Computed values

formula; symmetry; functional; DOS(E_F) [per eV per atom]
Ag2As2Se5; C2/m; r²SCAN+rVV10; 0.36